r2SCAN meta-GGA gives TiGaPN4 (I-4) a formation energy per atom of -0.86 eV atom⁻¹.